According to WC, NbWCo4 (F-43m) has a total spin moment of 0.00 μB/formula unit.
According to DFT-r2SCAN, Sr3Al2N4 (Pnna) has a total spin moment of 0.00 μB/formula unit.
According to DFT-r2SCAN, PdF4 (I4_1/a) has a total spin moment of 0.00 μB/formula unit.
At the DFT-r2SCAN level, Zn15MoO16 (Cm) shows a total spin moment of 0.00 μB/formula unit.